Simulation summary

Q: What does r²SCAN give for Cr₄InMnSe₈ (space group F4̄3m, No. 216)?
A: The average Bader charge of Mn is 1.14 e, the average Bader charge of In is 1.09 e, the average Bader charge of Cr is 1.25 e and the average Bader charge of Se is -0.90 e.

Task: estimate the r2SCAN+D3(BJ) result for MgHfO3 (space group R-3).
Answer: E_f -3.45 eV/atom

Task: estimate the r2SCAN+U result for thortveitite-type manganese pyroarsenate.
Answer: maximum spin moment within an atomic sphere 4.24 μB

Task: estimate the r²SCAN result for Nb4SeS (space group Imma) (remark: doubtful: it includes the strain energy of another functional's geometry).
Answer: mixing energy relative to Nb₂Se and Nb₂S in the P4/nmm structure 3.961 meV per atom

Q: What does r²SCAN give for SnAu₂Sr (space group P6₃/mmc, No. 194)?
A: The lightness (L*) is 80, the color coordinate a* is 5, the yellowness (b*) is 14 and the CIELAB chroma C* is 15.

Q: What does HISS give for WV₄Zr (space group F4̄3m, No. 216)?
A: The mean density of states in a window of roughly ±0.2 eV centred on E_F is 0.939 states/eV per atom.

Task: estimate the PET-OMat-S (machine-learned potential) result for FeBe₄Ge (space group F4̄3m, No. 216).
Answer: G_H 123.7 GPa, polycrystalline Young's modulus (Hill) 291.1 GPa, c11 346.8 GPa, c12 51.41 GPa, c44 109.9 GPa and ν_VRH 0.176

Q: What does r2SCAN+rVV10 give for Y₈Ge₃SbTe₄ (space group R3̄m, No. 166)?
A: The optical reflectivity R at 450 nm is 33 %, the optical reflectivity R at 550 nm is 37 %, the optical reflectivity R at 633 nm is 39 % and the optical reflectivity R at 650 nm is 39 %.

Task: estimate the r2SCAN+rVV10 result for a (110)-oriented ordered Hg₀.₁₂₅Cd₀.₈₇₅Te surface (space group F4̄3m, No. 216) (terminated by HgCd₃Te₄ over Cd₄Te₄, from the bulk band edges).
Answer: VBM depth below vacuum 5.48 eV

Task: estimate the GGA-PBEsol result for Ag₂Ti₅C₃ (space group R3̄m, No. 166).
Answer: modulus of rigidity 71 GPa and E-modulus 184 GPa

Task: estimate the harmonic phonons in HSE06 (as a correction to r2SCAN's) result for Li2O2 (space group Pnnm) (element: Li).
Answer: one-dimensional root-mean-square displacement of lithium at 0 K (HSE06) 0.0825 Å and one-dimensional root-mean-square displacement of lithium at 298 K (HSE06) 0.114 Å

Q: What does GGA-PBEsol give for neutral Mgᵢ in D019 YMg₃ (space group P6₃/mmc, No. 194) (24-atom cell, Y-rich)?
A: The defect formation energy is 1.57 eV.

Q: What does r²SCAN give for Sc3Pt2Zn9 (space group C2/m)?
A: The mean density of states in a window of roughly ±0.4 eV centred on E_F is 0.448 states/eV per atom.

Task: estimate the r²SCAN result for the XPS F 1s signal of NbCuO₃F (space group P1̄, No. 2) (reference: LiF, in space group 225).
Answer: shift in binding energy 1.09 eV, initial-state contribution to the core-level shift 2.96 eV and screening contribution to the core-level shift -1.87 eV

Task: estimate the r²SCAN result for Pt₃Mn (space group P6₃/mmc, No. 194).
Answer: ε″ (interband, 3 eV) 18 and ε″ (interband, 5 eV) 6.3

Task: estimate the r²SCAN result for FePt (iron platinum) (space group Pmma, No. 51).
Answer: absolute value of the spin moment μ_S at the Fe site (SOC included) 3.33 μB, absolute value of the spin moment μ_S at the Pt site (SOC included) 0.43 μB and net spin moment with SOC 3.62 μB per formula unit